Computed values

| Formula | Space group | Method | Result |
|---|---|---|---|
| N$_5$NbTi$_4$ | R-3m | GFN1-xTB (tight binding) | unit cell volume (hexagonal axes, Z = 3) 256.7 Å³ |
| Cd$_4$HgTe$_5$ | I-4 | PET-OMAD-S+D3(BJ) (machine-learned potential) | unit cell volume 660.9 Å³; number of formula units Z 2 |
| LiCaGe2 | Pnma | DFT-r2SCAN | unit cell volume (16 atoms) 335.2 Å³; volume per atom 20.95 Å³ |
| CCu$_4$S$_6$Si | C2 | DFT-PBE | unit cell volume 440.4 Å³; number of formula units Z 2; volume per atom 18.35 Å³ |
| CdCu$_2$SeSnTe$_3$ | Ama2 | DFT-PBEsol | unit cell volume 895.7 Å³; number of formula units Z 4 |
| Ag$_5$Cl$_3$I$_2$ | Immm | DFT-PBEsol | unit cell volume 457.3 Å³; number of formula units Z 2 |
| GeRu$_4$Si$_3$ | R3 | SevenNet-l3i5 (machine-learned potential) | unit cell volume (hexagonal axes) 329.0 Å³; number of atoms in the cell 24 |
| C$_4$H$_{10}$Br$_2$CuN$_{10}$ | P-1 | r2SCAN+D3(BJ) | unit cell volume 287.3 Å³; number of formula units Z 1 |
| In2GaSe3 | P-3m1 | PET-OMAD-S (machine-learned potential) | unit cell volume (Z = 1) 139.7 Å³ |
| CePt2 | Fd-3m | vdW-DF3-opt2 | unit cell volume 458.9 Å³; number of atoms in the cell 24; volume per atom 19.12 Å³ |
| Hf$_3$S$_8$Zr | Cmmm | DFT-PBEsol | unit cell volume 462.6 Å³; number of formula units Z 2; volume per atom 19.28 Å³ |
| Zn2Be2SeSTe2 | P3m1 | DFT-PBEsol | unit cell volume 172.7 Å³; number of formula units Z 1 |